Simulation summary

At the DFT-r2SCAN level, the (10-11) surface of Ba2LaFe3O9 (P-3m1) (ending in Ba over O and, on the other side, ending in FeO2 over LaO, FeO2 and BaO) shows a directionally averaged mean tensile surface stress f of -0.1 N/m. At the DFT-r2SCAN level, the (1 1 1) facet of Ag3BiO4 (P-43n, #218) (half a plane of Bi termination above O and, on the other side, half a plane of Bi termination above 3 O) shows a directionally averaged mean tensile surface stress f of 0.6 N/m.